{"compound": "orthorhombic Cu₂FeSiSe₄", "space_group": "Pmn2₁", "method": "PBEsol", "remark": "not the ground state", "net moment [μB/atom]": 0.5}
{"compound": "Co3CuN", "space_group": "Pm-3m", "method": "LDA", "net moment [μB/atom]": 0.7}
{"compound": "trigonal V₂TiS₅Te", "space_group": "P3m1", "method": "r2SCAN+D3(BJ)", "net moment [μB/atom]": 0.2}
{"compound": "BN", "space_group": "P-6m2", "method": "r2SCAN", "net moment [μB/atom]": 0.0}
{"compound": "orthorhombic Hf₂Zr₃Cu₃", "space_group": "Immm", "method": "r2SCAN", "net moment [μB/atom]": 0.2}
{"compound": "AgCuHgF6", "space_group": "P42nm", "method": "r2SCAN", "net moment [μB/atom]": 0.2}
{"compound": "B1 yttrium antimonide", "method": "PBEsol", "net moment [μB/atom]": 0.0}
{"compound": "Mn5Mo", "space_group": "C2/m", "method": "PBEsol", "net moment [μB/atom]": 0.8}
{"compound": "Cr2Rh9Pt", "space_group": "P-1", "method": "r2SCAN", "net moment [μB/atom]": 0.0}
{"compound": "hexagonal PrAuGe", "space_group": "P6₃mc", "method": "HSEsol", "net moment [μB/atom]": 0.7}
{"compound": "orthorhombic FrAuUTe₃", "space_group": "Cmcm", "method": "r2SCAN+rVV10", "net moment [μB/atom]": 0.0}
{"compound": "orthorhombic CePd₂Sn₃", "space_group": "Pbcm", "method": "r2SCAN", "remark": "the magnetic order is undecided", "net moment [μB/atom]": 0.0}